Computed values

Crystal & Space group & System & Functional & Remark & Result & lab value \\
\hline
PbBeGeO4 & Cm & - & DFT-r2SCAN & - & net spin moment 0.00 μB/atom & - \\
W$_{3}$TaSe$_{8}$ & No. 25 & - & DFT (LDA) & doubtful: it includes the strain energy of another functional's geometry & ΔH$_{f}$ -0.65 eV/atom & - \\
a-Ba$_{0.8}$Y$_{0.2}$O$_{1.1}$ deposited on GaN & - & - & dielectric-dependent PBE0 & a learned potential made the glass & calculated band gap of the dielectric 4.097 eV & - \\
Rh$_{2}$Sr$_{3}$O$_{7}$ & No. 139 & - & DFT-r2SCAN & - & Rh 4d electron count per atom (filled states) 6.9; centre of gravity of the occupied Rh 4d states with respect to the Fermi energy -3.93 eV; O 2p electron count per atom (filled states) 5.1; centre of gravity of the occupied O 2p states with respect to the Fermi energy -3.40 eV & - \\
CsNO3 & R3m & (01-12) surface & r²SCAN+rVV10 & may be polar & surface energy per unit area 0.30 J m-2 & - \\
indium(III) chloride & No. 12 & - & HSE06+D3 & - & Hill-averaged shear modulus G$_{H}$ 6.54 GPa; aggregate Young's modulus Y (VRH) 16.80 GPa; ν$_{H}$ 0.285 & - \\
CdGe$_{2}$Br$_{6}$ & No. 12 & - & r²SCAN+SOC & - & SOC-induced valence-band spin splitting 0.00 meV; spin-splitting parameter α of the valence band 0.00 eV Å; conduction-band spin splitting 0.00 meV; conduction band spin splitting parameter α$_{c}$ 0.00 eV Å & - \\
Cd$_{4}$TeS$_{3}$ & No. 156 & (11$\bar{2}$0) face & DFT-r2SCAN & - & surface energy per unit area 0.29 J m-2 & - \\
InSb$_{15}$Br$_{48}$ & No. 8 & - & HSE06+D3 & - & ΔH$_{f}$ -0.62 eV/atom & - \\
Fe$_{2}$Sr$_{2}$Ge$_{2}$C & No. 12 & - & DFT-r2SCAN & metallic, and in good metals electrons carry most of the heat & B/G 1.54; longitudinal sound velocity 4.10 km/s; transverse wave speed c$_{T}$ 2.42 km/s; average sound speed v$_{avg}$ 2.68 km/s; Θ$_{D}$ 295 K; minimum lattice thermal conductivity κ$_{min}$ 0.68 W/(m K) & - \\
Sn5O6 & P21/c & holes & r²SCAN+SOC & - & Seebeck coefficient at 900 K and a carrier concentration of 1e+18 cm⁻³ 716 uV/K; Seebeck coefficient at 900 K and a carrier concentration of 1e+19 cm⁻³ 518 uV/K; Seebeck coefficient at 900 K and a carrier concentration of 1e+20 cm⁻³ 320 uV/K; Seebeck coefficient at 900 K and a carrier concentration of 1e+21 cm⁻³ 129 uV/K & - \\
Ni5Pd3 & R-3m & (0001) surface & DFT-r2SCAN & - & surface energy per unit area 1.32 J m-2 & - \\
Cd$_{2}$GeSiP$_{4}$ & No. 82 & - & DFT-r2SCAN & signs depend on the cell's orientation & electronic EO coefficient r$_{41}$^el -3.81 pm/V; electronic EO coefficient r$_{63}$^el -3.78 pm/V; electronic EO coefficient r$_{51}$^el 0.53 pm/V; electronic EO coefficient r$_{13}$^el 0.53 pm/V & - \\
non-crystalline SiNO (atomic ratio Si:N:O = 40:40:20) & - & Pd-for-Si substitution (PdSi) & DFT-HSE06 & this method missed its lab check in oxides; a learned potential made the glass; only 3 of 6 sites gave a value & σ[ε$_{vert}$(-1→0) − E$_{VBM}$] over sites 0.17 eV & - \\
NdSF & P4/nmm & - & r²SCAN+SOC & - & intrinsic Seebeck coefficient at 900 K with DOS scattering -874 uV/K & - \\
CuSc2Hf2N5 & R-3m & - & DFT-r2SCAN & - & mass density 7.86 g/cc; E$_{hull}$ (compound itself excluded from the hull) 26 meV atom⁻¹; energy of cohesion 6.59 eV/atom & - \\
a-Fe–Nb–Si–P (56 at.% Fe, 16 at.% Nb, 16 at.% Si and 12 at.% P) & - & - & DFT-r2SCAN & a learned potential made the glass & specific heat capacity in the harmonic approximation at 500 K 0.440 J g⁻¹ K⁻¹; specific heat capacity in the harmonic approximation at 600 K 0.445 J g⁻¹ K⁻¹ & - \\
Sc6BiP2Se3 & C2/m & - & DFT-r2SCAN & - & N_3d(E$_{F}$) of Sc in states/(eV·Sc atom) 0.64; N_6s(E$_{F}$) of Bi in states/(eV·Bi atom) 0.004; N_6p(E$_{F}$) of Bi in states/(eV·Bi atom) 0.12; N_3p(E$_{F}$) of P in states/(eV·P atom) 0.033; N_4p(E$_{F}$) of Se in states/(eV·Se atom) 0.057 & - \\
InPdTiMg & No. 99 & - & DFT-r2SCAN & - & interband ε$_{2}$ at 3 eV 23; interband ε$_{2}$ at 5 eV 6.5 & - \\
Dy3CuGeS7 & P63 & at 600 K & DFT-r2SCAN & - & median heat-carrier MFP 20 nm; median velocity of the phonons responsible for heat conduction 2.4 km/s; median phonon lifetime (heat-carrying modes) 6.7 ps & - \\
TmFeO3 & Pnma & at 300 K & r²SCAN+U & - & κ$_{lat}$ 5.0 W/(m K); κ$_{L}$ (isotopically pure) 5.0 W/(m K); lattice thermal conductivity κ$_{L}$ for 100 nm grains 3.3 W/(m K); lattice heat diffusivity 1.7 mm²/s; constant-volume heat capacity 2.99 MJ/(m³ K); heat-capacity-weighted phonon–phonon linewidth in per cent of frequency 2.6 & - \\
Fr$_{2}$H$_{2}$Po & No. 15 & - & r²SCAN+rVV10 & - & effective mass of electrons at an angle of 18° to the crystallographic c axis 0.82 mₑ; electron mass in a direction 18° away from the perpendicular to the b–c plane 1.7 mₑ; conduction-band effective mass along b 1.7 mₑ & - \\
MgBiTeO$_{6}$ & No. 163 & - & DFT-HSE06 & - & calculated energy gap 0.00 eV & - \\
Ag$_{3}$Zr$_{2}$ & No. 129 & - & DFT-r2SCAN & - & reflectance at 450 nm 56 %; reflectance at 550 nm 52 %; reflectance at 633 nm 55 %; reflectance at 650 nm 55 % & - \\
MgCa$_{3}$ & No. 123 & - & DFT-r2SCAN & - & bulk resistivity times mean free path along the axis where the product is largest 15.3 ×10⁻¹⁶ Ω m² & - \\
GaAlSb2 & I-42d & Fe on Ga's site, in the growth that favours it most & r²SCAN+rVV10 with HSE06 band edges & - & energy of formation for net charge +1 with the electron chemical potential at the VBM 2.00 eV; energy of formation for net charge 0 with the electron chemical potential at the VBM 1.36 eV; energy of formation for net charge -1 with the electron chemical potential at the VBM 1.87 eV; energy of formation for net charge -2 with the electron chemical potential at the VBM 3.12 eV & - \\
PbSnO$_{3}$/LaScO$_{3}$ heterojunction on a (001) KTaO$_{3}$ substrate & - & - & a dielectric-dependent hybrid+SOC & this method failed a lab check: barrier for electrons & CBM of LaScO$_{3}$ relative to PbSnO$_{3}$ 2.633 eV & - \\
rock-salt AgBr & Fm-3m & - & r²SCAN+D4 & - & highest Γ-point phonon frequency including LO-TO splitting 131 1/cm; LO(Γ) frequency 131 1/cm & zone-centre LO phonon = 138 cm⁻¹ (NaCl type) \\
Mg4ZrZn5 & P4/mmm & - & DFT-r2SCAN & - & interband ε$_{2}$ at 0.5 eV 122; interband ε$_{2}$ at 0.75 eV 96; interband ε$_{2}$ at 1 eV 66; interband ε$_{2}$ at 1.25 eV 45; interband ε$_{2}$ at 1.5 eV 39; interband ε$_{2}$ at 2 eV 23 & - \\
V3ZnC & Cmcm & - & DFT-r2SCAN & - & N_3d(E$_{F}$) of V in states/(eV·V atom) 0.96; N_3d(E$_{F}$) of Zn in states/(eV·Zn atom) 0.024; N_2p(E$_{F}$) of C in states/(eV·C atom) 0.036 & - \\
La$_{2}$CN$_{3}$Cl & No. 65 & - & DFT-r2SCAN & - & electron band mass 1.10 mₑ & - \\
Ga$_{4}$AuPd & No. 141 & - & DFT-r2SCAN & - & unscreened plasma energy of the conduction electrons 7.75 eV; minimum unscreened plasma energy over polarizations 7.65 eV; energy of the lowest-lying plasmon 14.49 eV; −ε′/ε″ (633 nm) 0.80; fraction of incident sunlight absorbed by an opaque specimen 25 %; visible light transmission (VLT) through a 10 nm film 29 % & - \\